Computed values

We ran PET-OMAD-S (machine-learned potential) on MgCd2Se3 [P-3m1] and found that its lowest zone-center optical phonon frequency (negative if imaginary) is 52.38 cm^-1, its isotropically averaged linear thermal expansion coefficient (TEC) at 300 K is 21.32 ×10⁻⁶ K⁻¹, its in-plane (⊥ c) coefficient of linear thermal expansion at 300 K is 18.18 ×10⁻⁶ K⁻¹, its linear thermal expansivity along c at 300 K is 27.57 ×10⁻⁶ K⁻¹, its average Grüneisen parameter at 300 K is 2.308 and its isobaric heat capacity at 300 K is 151.62 J/(mol K).

We ran DFT (r2SCAN) on Ag3ZnIn8 [Pm-3m, No. 221] and found that its E_above_hull is 2 meV/atom, its cohesive energy is 2.49 eV per atom, its density of states at the Fermi level is 0.34 per eV per atom, its γ_bare is 9.7 mJ/(mol K²) and its crystallographic density D_x is 7.55 g/cm³.